DFT results

HSE06 run on NaLiIn2Te4 [#82] finished: volume of the unit cell = 576.2 Å³, number of formula units Z = 2
r2SCAN+rVV10 run on CaPb15Se16 [#229] finished: volume of the unit cell (Z = 2) = 1842 Å³